Calculated properties

MgPr2Ge2 in P4/mbm by r²SCAN → quadrupole coupling size (Ge) 42.3 MHz, highest NQR line (Ge) 6.52 MHz
La6AsSe3S2 in C2/m by r²SCAN+rVV10 → quadrupole coupling size (S) 0.604 MHz, highest NQR line (S) 0.315 MHz